Calculated properties

The hydrogen interstitial ($\mathrm{H_{i}}$) in β-MoSi$_2$ was studied in DFT-LDA, where its binding energy E$_b$ of one inserted H atom equals -1.63 eV, its relaxation volume of one H interstitial equals 3.9 Å³ and its change in total magnetic moment of the cell on adding one H atom equals 0.00 Bohr magnetons.

ScGaAl2N4 (space group P4mm) was studied in DFT-LDA (remark: doubtful: it includes the strain energy of another functional's geometry), where its E$_{form}$ equals -1.6 eV/atom.

Within linear response in PBEsol, Li2RhSi (space group F-43m) is found to have a λ$_e$-ph of 0.43.

orthorhombic Cd$_2$SiO$_4$ (space group Fddd) was studied in HSE, where its calculated energy band gap equals 3.2 eV.

hexagonal Pd$_2$Sb (palladium antimonide) (space group P$\bar{6}$2m) was studied in r²SCAN, where its volume per atom equals 17 Å³ per atom.

Within r²SCAN, tetragonal RaBaCu$_4$As$_4$ (radium barium copper arsenide) (space group P4mm) is found to have a width of the energy window where the principal components of Re ε differ in sign of 0.16 eV, a chroma C* of 13, a L* of 60, an a* value of 2, a CIELAB b* of -13 and a smallest eigenvalue of the plasma frequency tensor of 2.09 eV.

SbI3Cl8 (space group P-1) was studied in r²SCAN+rVV10, where its mass per unit volume equals 3.50 g/cm³, its energy above the convex hull of competing phases equals -16 meV atom⁻¹ and its cohesion energy equals 2.07 eV/atom.

Within r²SCAN, hexagonal Sc$_3$CoPd$_2$Al$_3$ intermetallic (space group P$\bar{6}$2m) is found to have a shear modulus μ of 41 GPa and an E of 110 GPa.

rhombohedral RbKNa$_2$Br$_4$ (rubidium potassium sodium bromide) (space group R$\bar{3}$m) was studied in the Bethe-Salpeter equation (on r²SCAN's bands), where its BSE binding energy of the lowest singlet exciton equals 0.755 eV, its splitting between the lowest singlet and the lowest bright exciton equals 0.000 meV, its total oscillator strength per unit volume of the lowest-energy bright exciton equals 2.56 per nm³, its first bright exciton's oscillator strength in its most strongly absorbed polarisation equals 7.7 per nm³ and its exciton singlet–triplet splitting equals 121.4 meV.

Within HSE, tetragonal Na$_2$SO$_4$ (space group I$\bar{4}$) is found to have a calculated energy band gap of 6.7 eV.

Within vdW-DF-C09, tetragonal TiCd intermetallic (space group P4/nmm) (+3% biaxial strain in the (001) plane, other dimensions held) (remark: doubtful) is found to have an E(ε) − E(0) of 22.50 meV atom⁻¹.

tetragonal PbGe (lead germanide) (space group I$\bar{4}$m2) was studied in TPSS, where its mean density of states in a window of roughly ±0.2 eV centred on E$_F$ equals 0.542 states/eV per atom and its average Fermi velocity equals 11.40 10⁵ m/s.